Calculated properties

Sr2EuSe3 (P-3m1, #164) was studied in r²SCAN+rVV10, where its free-carrier plasma frequency equals 0.48 eV, its r.m.s. Fermi speed equals 1.82 ×10⁵ m/s, its product of resistivity and mean free path equals 602 ×10⁻¹⁶ Ω m², its smallest principal plasma frequency equals 0.43 eV, its max. plasma freq. equals 0.50 eV and its resistivity–mean free path product along the best axis equals 525 ×10⁻¹⁶ Ω m².
YNi2Si2 (P4/nmm, #129) was studied in r2SCAN, where its free-carrier plasma frequency equals 4.99 eV, its r.m.s. Fermi speed equals 5.31 ×10⁵ m/s, its product of resistivity and mean free path equals 10.8 ×10⁻¹⁶ Ω m², its smallest principal plasma frequency equals 4.08 eV, its max. plasma freq. equals 5.39 eV and its resistivity–mean free path product along the best axis equals 9.17 ×10⁻¹⁶ Ω m².
Within r2SCAN, RhIr2Pt (P4mm, #99) is found to have a free-carrier plasma frequency of 7.71 eV, a r.m.s. Fermi speed of 5.72 ×10⁵ m/s, a product of resistivity and mean free path of 4.98 ×10⁻¹⁶ Ω m², a smallest principal plasma frequency of 6.70 eV, a max. plasma freq. of 8.17 eV and a resistivity–mean free path product along the best axis of 4.38 ×10⁻¹⁶ Ω m².
Ba2PtGe3 (Fmmm, #69) was studied in r2SCAN, where its free-carrier plasma frequency equals 2.63 eV, its r.m.s. Fermi speed equals 3.82 ×10⁵ m/s, its product of resistivity and mean free path equals 30.9 ×10⁻¹⁶ Ω m², its smallest principal plasma frequency equals 1.45 eV, its max. plasma freq. equals 3.06 eV and its resistivity–mean free path product along the best axis equals 23.5 ×10⁻¹⁶ Ω m².
Within r2SCAN, Zr8Fe2Rh (C2/m, #12) is found to have a free-carrier plasma frequency of 1.92 eV, a r.m.s. Fermi speed of 2.06 ×10⁵ m/s, a product of resistivity and mean free path of 30.5 ×10⁻¹⁶ Ω m², a smallest principal plasma frequency of 1.36 eV, a max. plasma freq. of 2.32 eV and a resistivity–mean free path product along the best axis of 23.8 ×10⁻¹⁶ Ω m².
Within r2SCAN, Y3Ru2Al9 (Immm) is found to have a free-carrier plasma frequency of 2.45 eV, a r.m.s. Fermi speed of 2.95 ×10⁵ m/s, a product of resistivity and mean free path of 27.3 ×10⁻¹⁶ Ω m², a smallest principal plasma frequency of 2.21 eV, a max. plasma freq. of 2.76 eV and a resistivity–mean free path product along the best axis of 25.5 ×10⁻¹⁶ Ω m².
Within r2SCAN, La3In3AlGe2 (P-62m, #189) is found to have a free-carrier plasma frequency of 1.96 eV, a r.m.s. Fermi speed of 3.15 ×10⁵ m/s, a product of resistivity and mean free path of 44.1 ×10⁻¹⁶ Ω m², a smallest principal plasma frequency of 1.84 eV, a max. plasma freq. of 2.20 eV and a resistivity–mean free path product along the best axis of 35.4 ×10⁻¹⁶ Ω m².
LaZrSn (P4/nmm, #129) was studied in r2SCAN, where its free-carrier plasma frequency equals 2.53 eV, its r.m.s. Fermi speed equals 3.74 ×10⁵ m/s, its product of resistivity and mean free path equals 31.9 ×10⁻¹⁶ Ω m², its smallest principal plasma frequency equals 1.37 eV, its max. plasma freq. equals 2.94 eV and its resistivity–mean free path product along the best axis equals 24.6 ×10⁻¹⁶ Ω m².
Ba2Mg4Ga3Al (P-4m2, #115) was studied in r2SCAN, where its free-carrier plasma frequency equals 4.31 eV, its r.m.s. Fermi speed equals 5.79 ×10⁵ m/s, its product of resistivity and mean free path equals 15.9 ×10⁻¹⁶ Ω m², its smallest principal plasma frequency equals 3.71 eV, its max. plasma freq. equals 4.59 eV and its resistivity–mean free path product along the best axis equals 14.1 ×10⁻¹⁶ Ω m².
Within r2SCAN, Ba2CuAu3Sn4 (P-4m2, #115) is found to have a free-carrier plasma frequency of 4.81 eV, a r.m.s. Fermi speed of 7.51 ×10⁵ m/s, a product of resistivity and mean free path of 16.4 ×10⁻¹⁶ Ω m², a smallest principal plasma frequency of 3.69 eV, a max. plasma freq. of 5.28 eV and a resistivity–mean free path product along the best axis of 13.4 ×10⁻¹⁶ Ω m².
BaPd2Ga5 (Immm, #71) was studied in r2SCAN, where its free-carrier plasma frequency equals 4.90 eV, its r.m.s. Fermi speed equals 7.73 ×10⁵ m/s, its product of resistivity and mean free path equals 17.0 ×10⁻¹⁶ Ω m², its smallest principal plasma frequency equals 4.07 eV, its max. plasma freq. equals 5.68 eV and its resistivity–mean free path product along the best axis equals 12.8 ×10⁻¹⁶ Ω m².
La2MnAl3 (P63/mmc, #194) was studied in r2SCAN, where its free-carrier plasma frequency equals 2.11 eV, its r.m.s. Fermi speed equals 2.87 ×10⁵ m/s, its product of resistivity and mean free path equals 34.0 ×10⁻¹⁶ Ω m², its smallest principal plasma frequency equals 2.01 eV, its max. plasma freq. equals 2.28 eV and its resistivity–mean free path product along the best axis equals 29.7 ×10⁻¹⁶ Ω m².
Ca2NiC2 (C2/c, #15) was studied in r2SCAN, where its free-carrier plasma frequency equals 2.98 eV, its r.m.s. Fermi speed equals 3.39 ×10⁵ m/s, its product of resistivity and mean free path equals 22.4 ×10⁻¹⁶ Ω m², its smallest principal plasma frequency equals 1.65 eV, its max. plasma freq. equals 4.56 eV and its resistivity–mean free path product along the best axis equals 10.3 ×10⁻¹⁶ Ω m².
Ca5Cu2Ga (I4/mcm, #140) was studied in r2SCAN, where its free-carrier plasma frequency equals 2.41 eV, its r.m.s. Fermi speed equals 3.24 ×10⁵ m/s, its product of resistivity and mean free path equals 29.4 ×10⁻¹⁶ Ω m², its smallest principal plasma frequency equals 2.38 eV, its max. plasma freq. equals 2.42 eV and its resistivity–mean free path product along the best axis equals 28.4 ×10⁻¹⁶ Ω m².
Sr4Mo3O10 (Immm, #71) was studied in r²SCAN+U, where its free-carrier plasma frequency equals 2.74 eV, its r.m.s. Fermi speed equals 5.77 ×10⁵ m/s, its product of resistivity and mean free path equals 37.9 ×10⁻¹⁶ Ω m², its smallest principal plasma frequency equals 0.11 eV, its max. plasma freq. equals 4.74 eV and its resistivity–mean free path product along the best axis equals 12.6 ×10⁻¹⁶ Ω m².
Within r2SCAN, Mn4Fe2P3 (Amm2) is found to have a free-carrier plasma frequency of 2.48 eV, a r.m.s. Fermi speed of 2.53 ×10⁵ m/s, a product of resistivity and mean free path of 22.0 ×10⁻¹⁶ Ω m², a smallest principal plasma frequency of 2.30 eV, a max. plasma freq. of 2.69 eV and a resistivity–mean free path product along the best axis of 19.4 ×10⁻¹⁶ Ω m².
Ti2Co2Ir2ZnIn (P-4m2, #115) was studied in r2SCAN, where its free-carrier plasma frequency equals 3.72 eV, its r.m.s. Fermi speed equals 5.09 ×10⁵ m/s, its product of resistivity and mean free path equals 18.3 ×10⁻¹⁶ Ω m², its smallest principal plasma frequency equals 3.58 eV, its max. plasma freq. equals 3.79 eV and its resistivity–mean free path product along the best axis equals 18.2 ×10⁻¹⁶ Ω m².
Y8P3NS3 (R-3m) was studied in r2SCAN, where its free-carrier plasma frequency equals 2.99 eV, its r.m.s. Fermi speed equals 3.74 ×10⁵ m/s, its product of resistivity and mean free path equals 23.9 ×10⁻¹⁶ Ω m², its smallest principal plasma frequency equals 2.89 eV, its max. plasma freq. equals 3.17 eV and its resistivity–mean free path product along the best axis equals 22.8 ×10⁻¹⁶ Ω m².
Within r2SCAN, Er6Cu16Al7 (Fm-3m) is found to have a free-carrier plasma frequency of 2.30 eV, a r.m.s. Fermi speed of 2.75 ×10⁵ m/s and a product of resistivity and mean free path of 28.2 ×10⁻¹⁶ Ω m².
Within r²SCAN+U, Mg6ZnCrO8 (P4/mmm, #123) is found to have a free-carrier plasma frequency of 1.85 eV, a r.m.s. Fermi speed of 4.58 ×10⁵ m/s, a product of resistivity and mean free path of 67.9 ×10⁻¹⁶ Ω m², a smallest principal plasma frequency of 0.72 eV, a max. plasma freq. of 2.21 eV and a resistivity–mean free path product along the best axis of 47.9 ×10⁻¹⁶ Ω m².
Within r2SCAN, SrAgGa4 (Cmcm, #63) is found to have a free-carrier plasma frequency of 4.51 eV, a r.m.s. Fermi speed of 7.61 ×10⁵ m/s, a product of resistivity and mean free path of 19.9 ×10⁻¹⁶ Ω m², a smallest principal plasma frequency of 3.95 eV, a max. plasma freq. of 5.40 eV and a resistivity–mean free path product along the best axis of 14.6 ×10⁻¹⁶ Ω m².
Y2Co2Ga (Immm, #71) was studied in r2SCAN, where its free-carrier plasma frequency equals 3.28 eV, its r.m.s. Fermi speed equals 4.74 ×10⁵ m/s, its product of resistivity and mean free path equals 23.3 ×10⁻¹⁶ Ω m², its smallest principal plasma frequency equals 2.59 eV, its max. plasma freq. equals 4.32 eV and its resistivity–mean free path product along the best axis equals 13.6 ×10⁻¹⁶ Ω m².
Within r2SCAN, FeCo3Al2 (P4/mmm, #123) is found to have a free-carrier plasma frequency of 4.33 eV, a r.m.s. Fermi speed of 6.16 ×10⁵ m/s, a product of resistivity and mean free path of 17.0 ×10⁻¹⁶ Ω m², a smallest principal plasma frequency of 4.32 eV, a max. plasma freq. of 4.34 eV and a resistivity–mean free path product along the best axis of 16.7 ×10⁻¹⁶ Ω m².
Within r2SCAN, Ti4Ir7Sn6 (Im-3m, #229) is found to have a free-carrier plasma frequency of 1.15 eV, a r.m.s. Fermi speed of 1.60 ×10⁵ m/s, a product of resistivity and mean free path of 64.8 ×10⁻¹⁶ Ω m² and a spin polarization of the current of 90 %.